Simulation summary

[r2SCAN+rVV10 and r2SCAN] HfGeS4 in #36: Frohlich constant for electrons = 0.647, e⁻ polaron binding energy = 23 meV, polaron effective mass m*p (electron) = 0.68 m0, valence-band Fröhlich constant = 0.660, binding energy of the hole polaron = 23 meV, m* (hole polaron) = 0.62 m0
[DFT-r2SCAN] CrRuRhSi in #216, 99Ru Mössbauer spectrum: isomer shift at Ru nuclei with respect to a metallic Ru absorber = -0.38 mm/s, asymmetry parameter of the electric field gradient at Ru = 0.00
[r2SCAN+U] Co2CrV3(PO4)6 in #1: mh* (11° from c) = 4.6 m0, hole effective mass at 17° from the normal to the bc plane = 22 m0
[r2SCAN+rVV10] TlZr4Te5 in #187: shear elastic modulus = 41 GPa, modulus of elasticity = 102 GPa
[DFT-r2SCAN] Zr2ZnN in #63: cell volume per atom = 15.6 Å3/atom
[r2SCAN+U] SrNiTeO6 in P312, at 300 K: median group velocity of heat-carrying phonons along the direction of lowest thermal conductivity = 2.0 km/s, median heat-carrier lifetime in the least thermally conductive direction = 14 ps
[r2SCAN+rVV10] P-3m1 SrZn2P2(0001) on F-43m ZnSe(111)A: work of separation per unit area = 0.908 J m⁻², shortest film–substrate distance = 2.53 Å, interface dipole = 0.0539 eV
[DFT-r2SCAN] Y3RhO6 in #148: bulk modulus = 144 GPa
[DFT-r2SCAN] Hf3O3N2 in Cmcm, (010) surface, ending in 2 O over 2 Hf: displacement of surface oxygen atoms away from the middle of the slab = -0.04 Å
[DFT-HSE06] AcScO3 in #74: calculated E_gap = 5.72 eV
[DFT (LDA)] K2IrBr5 in #123: ΔEf = -1.32 eV atom⁻¹
[DFT-HSE06] ordered Si0.5Ge0.5 in #38, sheared by +4.5% between the [100] and [001] axes: average nearest-neighbor distance = 2.380 Å, shortest Si–neighbor distance in the first coordination shell = 2.360 Å, longest Si–neighbour distance in the first coordination sphere = 2.431 Å
[DFT-r2SCAN] HfZr4Zn3 in #123: volume-normalized absorption cross section of a small nanosphere in water (400–700 nm) = 13 μm²/μm³, volume-normalized absorption cross section of a small nanosphere in water (700–1350 nm) = 5.2 μm²/μm³
[DFT-HSE06] C14H10Br2Cu2N4 in #15: calculated E_gap = 1.71 eV
[DFT-r2SCAN] Ca2InTaO6 in P21/c, at 600 K: phonon thermal conductivity along the a axis = 2.8 W/mK, lattice thermal conductivity along the b axis = 2.6 W/mK, c-axis phonon thermal conductivity kph = 2.9 W/mK
[r2SCAN+SOC] V6CoAs in #200: μ₀M_spin = 0.26 T